DFT results

LaNi4Sn12 (Im-3) / r2SCAN meta-GGA / absorption of a small sphere in water (400 to 700 nm): 10 μm²/μm³ / absorption of a small sphere in water (700 to 1350 nm): 3.4 μm²/μm³
Rb2NiBr2Cl4 (I4/mmm) / r2SCAN+U+rVV10 / electrons per atom (filled shells, Rb 4p): 6.0 / band centre from the valence band top (filled shells, Rb 4p): -8.92 eV / electrons per atom (filled shells, Ni 3d): 8.3 / band centre from the valence band top (filled shells, Ni 3d): -3.71 eV / electrons per atom (filled shells, Br 4p): 5.4 / band centre from the valence band top (filled shells, Br 4p): -1.50 eV
ScTi2Al (Cmcm) / r2SCAN meta-GGA / field gradient Vzz (Sc): -2.05 ×10²¹ V/m² / field gradient's asymmetry (Sc): 0.91 / quadrupole coupling size (Sc): 10.9 MHz / highest NQR line (Sc): 2.13 MHz / field gradient Vzz (Al): 3.44 ×10²¹ V/m² / field gradient's asymmetry (Al): 0.07
a-Ti0.52Ga0.48Ox / r2SCAN+rVV10 (remark: a learned potential made the glass) / harmonic heat capacity (500 K): 0.698 J/(g K) / harmonic heat capacity (600 K): 0.725 J/(g K)
PbZnSeTe, 2D sheet / HSE06+D3 / calculated band gap: 1.96 eV
SrAg2SnSe2S2 (C2) / r2SCAN+SOC (remark: The undoped crystal's own electrons and holes change the coefficient by 10 μV/K or more up to 10¹⁸ per cm³ at 600 K and up to 10¹⁹ at 900 K, and the second set's often at heavier doping and lower temperature too. Those values hang on the gap, and on giving electrons and holes the same relaxation time. r2SCAN usually makes a gap too narrow. HSE06 gives these bands a gap of 0.83 eV) / undoped Seebeck coefficient (300 K): -100 μV/K / undoped Seebeck coefficient (600 K): -49 μV/K / undoped Seebeck coefficient (900 K): -14 μV/K
Sr6P3N (R-3), evaluated at temperature T = 300 K / r2SCAN+rVV10 / frequency below which heat is carried in 100 nm grains (50%): 42 cm-1 / frequency below which heat is carried in 100 nm grains (90%): 104 cm-1
Tl4N2Br5 (C2/m) / r2SCAN+rVV10 / absorption of a small sphere in water (400 to 700 nm): 4.9 μm²/μm³ / absorption of a small sphere in water (700 to 1350 nm): 8.8 μm²/μm³
10H-SiC (P3m1), Al-for-C substitution, on the 1b lattice site, (x, y, z) = (1/3, 2/3, 0.18) / r2SCAN with HSE06 band edges / transition level above valence band (+2/+1): 0.85 eV / transition level below conduction band (+2/+1): 2.05 eV
Ta2WRu (Fm-3m), (331) surface / r2SCAN meta-GGA / work function: 4.38 eV
Rb3Cu7O5 (P-62c) / r2SCAN+U / calculated least direct gap: 1.14 eV
Mg5Au6 (Immm) / r2SCAN meta-GGA / elastic constant (C44): 25.5 GPa / elastic constant (C55): 18.0 GPa / elastic constant (C66): 35.9 GPa
ordered Cs0.75K0.25Br (Cmmm) / r2SCAN+rVV10 shifted to the HSE06 gap / onset of direct absorption at 1 per μm: 5.51 eV / calculated onset above band gap: 0.03 eV / onset of direct absorption at 10 per μm: 6.16 eV / direct absorption at 589 nm: 0.00 per μm / efficiency of an ideal solar cell 0.5 μm thick by direct absorption: 0.0 %
SrCu2Al5 (Immm) / r2SCAN meta-GGA / permittivity at 633 nm (ε1): 8.4 / permittivity at 633 nm (ε2): 32
I4/mmm MoSi2(101) on I4/mcm W2B(211) / r2SCAN+rVV10 / work of separation: 4.40 J/m² / shortest distance across: 2.02 Å / contact potential: 0.272 eV
C16H14F6N4O6S2Te2 (P-1) / r2SCAN+rVV10 / electrons per atom (filled shells, N 2p): 3.5 / band centre from the valence band top (filled shells, N 2p): -4.42 eV / electrons per atom (filled shells, Te 5s): 1.8 / band centre from the valence band top (filled shells, Te 5s): -9.61 eV / electrons per atom (filled shells, Te 5p): 2.9 / band centre from the valence band top (filled shells, Te 5p): -2.70 eV